According to r2SCAN+rVV10, H<sub>3</sub>OCdCl<sub>3</sub> (Pnma) has a Cd 4d orbital occupancy per atom of 10, a barycentre of the filled part of the Cd 4d band referenced to the valence band edge E<sub>v</sub> of -6.47 eV, an O 2p orbital occupancy per atom of 4.8, a barycentre of the filled part of the O 2p band referenced to the valence band edge E<sub>v</sub> of -6.98 eV, a H 1s orbital occupancy per atom of 0.4 and a barycentre of the filled part of the H 1s band referenced to the valence band edge E<sub>v</sub> of -8.31 eV.
At the r²SCAN level, Bi<sub>2</sub>PtPd<sub>8</sub> (Immm) shows an avg. Im ε<sub>inter</sub> for λ from 800 to 2500 nm of 59.